At the r²SCAN+rVV10 with HSE06 band edges level, RuAl(110) on a ZrO2(−111) (baddeleyite structure) substrate shows an n-SBH of 1.54 eV. At the DFT-r2SCAN level, Co1 Fe3(311) surface in P4/mmm, #123 shows a surface energy σ of 2.81 J/m2. According to DFT-r2SCAN, Y2Zn2Al in P4/mbm has an incompressibility of 68 GPa. At the DFT-r2SCAN level, Cu1 K2 S4 V1 in Fddd, #70 shows an incompressibility of 23 GPa. According to r²SCAN+rVV10, Cs1 Li1 Pu2 Se4 in Cmcm, #63 has a m_e* along a of 5.3 mₑ and an electron effective mass m_e* along the c direction of 29 mₑ. According to DFT-r2SCAN, Ca2 Ga1 Li3 in Cm, #8 has an average DOS within approximately ±0.2 eV of the Fermi level of 0.539 states/eV per atom, a ħω_p (directional average) of 3.040 eV and a directionally averaged resistivity–mean free path product of 22.91 10⁻¹⁶ Ω m². At the DFT-r2SCAN level, Ca1 Cd1 O3 Te1 V1 in P2_1/m, #11 (remark: the magnetic order is undecided) shows a largest site-resolved magnetic moment of 0.72 μ_B, a volume magnetization μ_0M of 0.08 T and an energy advantage of parallel spin alignment over the best alternative arrangement of 0.0 meV per magnetic atom. At the evGW0@r²SCAN level, H1 La1 S1 in P-6m2, #187 (external pressure of 9 GPa) shows a theoretical bandgap energy of 3.55 eV.